First-principles data

Task: estimate the r2SCAN meta-GGA result for Pt2IBr3 [P1] ((001) plane strained biaxially by -3%).
Answer: strain energy per atom 3.427 meV per atom and mean biaxial stress (tension positive) -0.621 GPa

Q: What does DFT-LDA give for SnSb2S2Te2 [R3m] (+2.4% uniaxial deformation along [1-100])?
A: The strain energy per atom is 2.827 meV per atom and the uniaxial stress (tension positive) is 1.440 GPa.

Task: estimate the DFT-LDA result for PbSnSeTe [Amm2] ((010) plane strained biaxially by -1%).
Answer: strain energy per atom 1.257 meV per atom and mean biaxial stress (tension positive) -0.717 GPa

Q: What does PET-OMAD-S (machine-learned potential) give for NiPdAuZn3 [I4/mmm] ((110) plane strained biaxially by -0.75%)?
A: The strain energy per atom is 0.937 meV per atom and the mean biaxial stress (tension positive) is -1.423 GPa.